PbSn₄S₅ (lead tin sulfide) [No. 166]; PBEsol; unit-cell volume (hexagonal axes, Z = 3): 721.8 Å³
LaZrAs (lanthanum zirconium arsenide) [No. 129]; HSEsol; unit-cell volume (Z = 2): 144.3 Å³; volume per atom: 24.06 Å³
TiCu₄As₂P₂ [No. 10]; r2SCAN+rVV10; unit-cell volume: 141.7 Å³; number of atoms in the cell: 9
Ti₃Cu₃Sb₄ (titanium copper antimonide) [No. 156]; r2SCAN+rVV10; unit-cell volume (80 atoms): 1565 Å³